DFT results

We ran r2SCAN+U and HSE06 on MnHfSnO6 (space group P42nm) and found that its optical dielectric constant is 5.15, its ionic dielectric constant is 12.8, its real part of the refractive index is 2.27, its double refraction is 0.135, its R (below Eg) is 0.151 and its electronic dipole polarizability is 14.1 Å³ per formula unit.

When a (010)-oriented Na6CdGe2 surface (space group C2/m) (d_slab = 5.2 Å) is calculated with r2SCAN meta-GGA, the γ_surf is 0.34 J/m^2.

We ran HSE06+D3 on In7GaSb8 (space group P-4m2) and found that its magnetic moment per atom is 0.00 μB per atom.

We ran HSE06+D3 on GeSe2 (space group P42/nmc) and found that its average volume per atom is 24.5 Å^3/atom.

We ran SOGGA on Ni3AuS (space group Pm-3m) (remark: without LO-TO splitting) and found that its maximum zone-center phonon frequency (no LO-TO splitting) is 537 1/cm.

We ran r2SCAN meta-GGA on the TiCr2/BeTe(110) interface and found that its interface energy per unit area is 0.91 J/m^2.

When GaAl2As2Sb (space group I-4m2) (pressure: 3 GPa) is calculated with r2SCAN meta-GGA (remark: doubtful: the result may have an error that comes from the set-up or the analysis), the frequency of the lowest Γ-point optical mode (negative values denote imaginary frequencies) is 71.32 1/cm.

When GdSi2 (gadolinium disilicide) (space group P6/mmm) is calculated with r2SCAN meta-GGA, the interband contribution to ε2 at 0.5 eV is 86, the interband contribution to ε2 at 0.75 eV is 100, the interband contribution to ε2 at 1 eV is 46, the interband contribution to ε2 at 1.25 eV is 43, the interband contribution to ε2 at 1.5 eV is 36 and the interband contribution to ε2 at 2 eV is 21.

When a (100)-oriented MgHfBi surface (space group P4/nmm) (d_slab = 8.7 Å) is calculated with vdW-DF3-opt1 (remark: doubtful: it includes the strain energy of another functional's geometry), the γ_surf is 1.18 J/m^2.

When cubic CdS(110) on top of cubic PbSe(100) is calculated with r2SCAN+rVV10 with HSE06 band edges, the hole barrier from CdS into PbSe is -1.44 eV.

We ran r2SCAN meta-GGA on Ni12Sn3Ge (space group P4/mmm) and found that its ΔHf is -0.15 eV per atom.

We ran r2SCAN+rVV10 on Mg5O4(OH)2 (space group P-3m1) and found that its elastic shear modulus is 68 GPa and its Young's modulus E is 166 GPa.

We ran r2SCAN meta-GGA on a (101)-oriented Ba2IrO4 surface (space group I4/mmm) (top layer a half layer of O, then Ba) and found that its magnetic moment within the atomic spheres of the uppermost Ir atoms is 0.77 μ_B.

When Dy(SeO3)Cl (space group Pnma) (temp. 600 K) is calculated with r2SCAN meta-GGA, the κL along a in a single 100 nm grain is 0.59 W/m-K, the lattice thermal conductivity along the b axis within a single 100 nm grain is 1.6 W/m-K and the single-grain lattice thermal conductivity κl (c axis, 100 nm grain) is 1.0 W/m-K.

When MgTiZnGa (space group Pmmm) is calculated with r2SCAN meta-GGA, the dNN(Mg–Zn) is 2.77 Å and the dNN(Ti–Ga) is 2.77 Å.

When Ca2IrSi3 (space group Fmmm) is calculated with r2SCAN meta-GGA, the absorption cross section per particle volume (C_abs/V) for a small sphere immersed in water, 400 to 700 nm is 18 μm²/μm³ and the absorption cross section per particle volume (C_abs/V) for a small sphere immersed in water, 700 to 1350 nm is 5.3 μm²/μm³.